Calculated properties

M-ytterbium orthotantalate by r²SCAN → Bader partial charge averaged over Yb sites 2.23 e, Bader partial charge averaged over Ta sites 2.96 e, Bader partial charge averaged over O sites -1.30 e
HgNpCl3 (space group P-1) by r²SCAN+rVV10 → Bader partial charge averaged over Hg sites 0.04 e, Bader partial charge averaged over Np sites 2.06 e, Bader partial charge averaged over Cl sites -0.70 e
La6SbS5 (space group C2/m) by r²SCAN+rVV10 → Bader partial charge averaged over La sites 1.58 e, Bader partial charge averaged over Sb sites -1.68 e, Bader partial charge averaged over S sites -1.55 e
AgCrHfS4 (space group Imma) by r²SCAN → Bader partial charge averaged over Ag sites 0.48 e, Bader partial charge averaged over Cr sites 1.42 e, Bader partial charge averaged over Hf sites 2.27 e, Bader partial charge averaged over S sites -1.04 e
C21H24O11 (space group P1) by r²SCAN+rVV10 → Bader partial charge averaged over C sites 0.53 e, Bader partial charge averaged over H sites 0.08 e, Bader partial charge averaged over O sites -1.18 e
Pd2PtAu (space group R-3m) by r²SCAN → Bader partial charge averaged over Pd sites 0.08 e, Bader partial charge averaged over Pt sites -0.09 e, Bader partial charge averaged over Au sites -0.06 e
Gd3CuAl3Ge2 (space group P-62m) by r²SCAN → Bader partial charge averaged over Gd sites 1.39 e, Bader partial charge averaged over Cu sites -1.59 e, Bader partial charge averaged over Al sites 0.43 e, Bader partial charge averaged over Ge sites -1.94 e
BaAg3Te3 (space group P63/m) by r²SCAN+rVV10 → Bader partial charge averaged over Ag sites 0.02 e, Bader partial charge averaged over Ba sites 1.37 e, Bader partial charge averaged over Te sites -0.48 e
Rb7GdFe6O2(PO4)8 (space group P-1) by r²SCAN+U → Bader partial charge averaged over Rb sites 0.90 e, Bader partial charge averaged over Gd sites 2.30 e, Bader partial charge averaged over Fe sites 1.98 e, Bader partial charge averaged over P sites 3.88 e, Bader partial charge averaged over O sites -1.51 e
Pt2AsTe (space group R3m) by r²SCAN+rVV10 → Bader partial charge averaged over Pt sites -0.37 e, Bader partial charge averaged over As sites 0.32 e, Bader partial charge averaged over Te sites 0.42 e
Ba2PtGa (space group P2_1/m) by r²SCAN → Bader partial charge averaged over Ba sites 1.12 e, Bader partial charge averaged over Pt sites -1.62 e, Bader partial charge averaged over Ga sites -0.62 e
ScTiO3 (space group R-3) by r²SCAN+U → Bader partial charge averaged over Sc sites 2.07 e, Bader partial charge averaged over Ti sites 2.07 e, Bader partial charge averaged over O sites -1.38 e
PdCu4Au (space group F-43m) by r²SCAN → Bader partial charge averaged over Pd sites -0.15 e, Bader partial charge averaged over Cu sites 0.12 e, Bader partial charge averaged over Au sites -0.33 e
ZnCr2Te4 (space group Fd-3m) by r²SCAN+rVV10 → Bader partial charge averaged over Zn sites 0.59 e, Bader partial charge averaged over Cr sites 1.04 e, Bader partial charge averaged over Te sites -0.67 e
Sc5ZrZn4 (space group P4/mmm) by r²SCAN → Bader partial charge averaged over Sc sites 1.37 e, Bader partial charge averaged over Zr sites -0.96 e, Bader partial charge averaged over Zn sites -1.47 e
Ca3IrO6 (space group R-3) by r²SCAN → Bader partial charge averaged over Ca sites 1.59 e, Bader partial charge averaged over Ir sites 2.29 e, Bader partial charge averaged over O sites -1.18 e